Computed values

Rb2AgPuCl6 [I4/m] by r2SCAN+rVV10 shifted to the HSE06 gap => n(E ⊥ c) at 589 nm 1.72, refractive index along the c axis at 589 nm 1.73
Ca6Au5 [Immm] by r2SCAN => real part of the dielectric function at 633 nm -9.5, imaginary part of the relative permittivity at 633 nm 3.4
argyrodite-type Ag8TiS6 by r2SCAN => r2SCAN-calculated gap in the absence of spin-orbit effects 0.95 eV
HfRhAl [P-62m] by r2SCAN => Hf 5d orbital occupancy per atom 2.9, E_F-referenced center of mass of the occupied Hf 5d partial DOS -2.64 eV, Rh 4d orbital occupancy per atom 8.3, E_F-referenced center of mass of the occupied Rh 4d partial DOS -3.15 eV, Al 3p orbital occupancy per atom 2.2, E_F-referenced center of mass of the occupied Al 3p partial DOS -3.12 eV
GaSb(110)/CdZnTe2(100) [zincblende (110)], fit 2 by r2SCAN+rVV10 with HSE06 band edges (remark: not checked against measurements) => ΔE_v (film relative to the substrate) 0.74 eV, ΔE_c (film relative to the substrate) -0.18 eV
NaLiRhF5 [C2/c] by r2SCAN => average electron effective mass 3.20 m_0
Ca2NiAu3Al4 [P-4m2] by r2SCAN => V/N 19 A^3/atom
LaYAgGa [F-43m] by r2SCAN => real part of the dielectric function at 633 nm 0.26, imaginary part of the relative permittivity at 633 nm 16
AgSnSbS4 [Imma], n-type carriers by r2SCAN with spin–orbit coupling (remark: The undoped crystal's own electrons and holes change the coefficient by 10 μV/K or more up to 10¹⁹ per cm³ at 300 K, up to 10²⁰ at 600 K and up to 10²⁰ at 900 K, and the second set's often at heavier doping and lower temperature too. Those values hang on the gap, and on giving electrons and holes the same relaxation time. r2SCAN usually makes a gap too narrow. HSE06 gives these bands a gap of 0.43 eV) => highest power factor normalised by the relaxation time at 300 K 3.9 ×10¹⁰ W/(m K² s), highest power factor normalised by the relaxation time at 600 K 12 ×10¹⁰ W/(m K² s), highest power factor normalised by the relaxation time at 900 K 21 ×10¹⁰ W/(m K² s)
Cs2HgU3S8 [Cm] by r2SCAN+rVV10 => DOS at E_F with SOC 0.22 per eV per atom
ScCoPtSn [F-43m] by r2SCAN => real part of the dielectric function at 633 nm 9.3, imaginary part of the relative permittivity at 633 nm 32
Au2PdAl [Cmcm] by r2SCAN => mean atoms-in-molecules (AIM) charge on Au -0.76 e, mean atoms-in-molecules (AIM) charge on Pd -0.49 e, mean atoms-in-molecules (AIM) charge on Al 2.01 e